crystal  symmetry  system  theory  surface ionization energy [eV]
BiLa3O7  Cmcm  (110) surface, a half-occupied layer of La2Bi2 termination above 3 O, from the bulk band edges  DFT-HSE06  5.2
Cd3Hg2SeTe4  R3m  (11-20) surface, d_slab = 6.8 Å  DFT-r2SCAN  5.4